Crystal; Space group; Method; Result
germanium(IV) oxide; No. 12; SevenNet-0 (machine-learned potential); "volume of the conventional unit cell 185.0 Å³; number of formula units Z 6; volume per atom 10.28 Å³"
3R-CuLaO2; -; WC; "cell volume (hexagonal axes) 213.4 Å³; number of formula units Z 3"
NiMn2La2; No. 64; PBE; unit cell volume (20 atoms) 423.2 Å³
LiPd6Ge; Fm-3m; r2SCAN; volume of the unit cell (32 atoms) 464.3 Å³
Zn2MgSe3; No. 44; PBEsol; unit cell volume (12 atoms) 282.3 Å³
RuCrSr2O6; No. 51; r²SCAN+U; unit cell volume (20 atoms) 235.8 Å³
Os2LuSi2; No. 139; PBEsol; "conventional cell volume 160.8 Å³; number of atoms in the cell 10"
A15 Nb3Si; No. 223; PBEsol; "cell volume V 129.6 Å³; number of formula units Z 2"
RbPb2Br5; I4/mcm; r²SCAN+rVV10; conventional cell volume (Z = 4) 1015 Å³
NiCoRh5B3; No. 8; PBE; "volume of the unit cell 443.6 Å³; number of atoms in the cell 40"
gamma-nickel; -; revTPSS; "cell volume 41.36 Å³; number of atoms in the cell 4"
Al3GaAs4; No. 38; PBEsol; "conventional cell volume 364.8 Å³; number of formula units Z 2"
HgZnPd4Ca4; No. 12; PET-OMat-S (machine-learned potential); "cell volume V 451.3 Å³; number of formula units Z 2"
Al2OsB2; No. 127; r2SCAN; cell volume (Z = 2) 103.9 Å³
Nb2InLiN4; No. 22; PBEsol; unit cell volume (32 atoms) 337.3 Å³
Be2Si2AsP3; No. 5; HSE06; "volume of the unit cell 273.8 Å³; number of formula units Z 2; volume per atom 17.11 Å³"
Al5GaN5P; No. 146; r2SCAN; "volume of the conventional unit cell (hexagonal axes) 429.3 Å³; number of formula units Z 3"
baddeleyite-type TaNO; -; PBEsol; "cell volume V 127.3 Å³; number of formula units Z 4; volume per atom 10.60 Å³"
AlCu4; No. 198; r2SCAN; unit-cell volume (20 atoms) 243.8 Å³
Al4GaCu7; No. 2; PET-OMat-S (machine-learned potential); "unit-cell volume 157.0 Å³; number of atoms in the cell 12"
Ga2Al2P3Sb; Pm; PBEsol; "conventional cell volume 177.4 Å³; number of formula units Z 1"
ordered Nb0.5Ta0.5Si; No. 25; PBEsol; "unit cell volume (4 atoms) 62.54 Å³; volume per atom 15.63 Å³"
ZnRu2O6; P42/mnm; r2SCAN; "unit cell volume 191.3 Å³; number of atoms in the cell 18; volume per atom 10.63 Å³"
beta-CrRbCl3; No. 12; PET-OMat-S (machine-learned potential); "unit-cell volume 567.0 Å³; number of formula units Z 4; volume per atom 28.35 Å³"
Ti3ZrSi4; No. 6; LDA; "unit cell volume 119.5 Å³; number of formula units Z 1; volume per atom 14.94 Å³"
PbSnBa2O6; No. 123; MACE-MPA-0+D3(BJ) (machine-learned potential); "unit-cell volume 152.8 Å³; number of formula units Z 1"
NaGeS; P-3m1; r²SCAN+rVV10; "cell volume V 145.9 Å³; number of atoms in the cell 6; volume per atom 24.32 Å³"
Zn2HgSeTe2; No. 44; PBEsol; conventional cell volume (12 atoms) 337.9 Å³
PtPbO4; No. 10; r2SCAN; "cell volume V (Z = 1) 74.52 Å³; volume per atom 12.42 Å³"
AlW2; Fmmm; PET-OMat-S (machine-learned potential); unit cell volume (12 atoms) 189.4 Å³
Ce2Se2BrCl; No. 115; PBEsol; "cell volume 145.5 Å³; number of formula units Z 1; volume per atom 24.24 Å³"
Rb2ReCl4F2; C2/m; r²SCAN+rVV10; "volume of the conventional unit cell 422.8 Å³; number of atoms in the cell 18"